First-principles data

Calculations on Cu2ZnGeTeS3 [Cm] with AMSET without the carriers' screening of phonons (r2SCAN's bands fitted to HSE06's, with spin-orbit coupling) yield an electron mobility at 600 K (AMSET) of 170 cm²/(V s), a maximum n-type power factor at 600 K (AMSET) of 12.7 μW/(cm K²), an AMSET-predicted Seebeck coefficient α at 600 K for 10¹⁹ cm⁻³ electron doping of -236 μV/K, a peak n-type ZT at 600 K with an assumed lattice thermal conductivity of 0.50, a μe (AMSET, 600 K, second-best axis) of 175 cm²/(V s) and a polar optical phonon scattering rate of electrons in the pure crystal at 600 K of 37.5 per ps.